| Formula | Symmetry | System | Theory | Remark | Result |
|---|---|---|---|---|---|
| KCuHgSiTe4 | P31 | - | r2SCAN meta-GGA | - | total magnetic moment per atom 0.0 μB/atom |
| Cu6As4S9 | P1 | - | r2SCAN meta-GGA | - | calculated energy band gap 0.5 eV |
| Ba2S4V | P21/m | - | r2SCAN meta-GGA | - | unit-cell edge length a 6.849 Å; b 6.690 Å; c-axis lattice parameter 8.978 Å |
| NbO10VW2 | P4mm | neutral native W interstitial, 28-site supercell | DFT (PBEsol) | doubtful: the moment doesn't fit the electron count, so bands are partly filled on this k-mesh | DOS near EF (about ±0.4 eV) 0.273 states/eV per atom; near-EF spin polarization 3.56 %; M_tot per cell 1.311 μB; largest on-site spin moment 0.591 μB |